Calculated properties

* Y2Pt9Sb (#123): DFT (r2SCAN) E_above_hull 47 meV atom⁻¹, E_coh per atom 5.93 eV per atom, DOS at the Fermi level 0.45 per eV per atom, band-structure Sommerfeld coefficient γ_band 12.7 mJ/(mol K²), D_calc 16.75 g/cm3, formation energy with SOC -0.724 eV per atom
* LaFeC (#69): r2SCAN+rVV10 E_above_hull 104 meV atom⁻¹, E_coh per atom 5.72 eV per atom, DOS at the Fermi level 0.34 per eV per atom, band-structure Sommerfeld coefficient γ_band 2.43 mJ/(mol K²), D_calc 6.82 g/cm3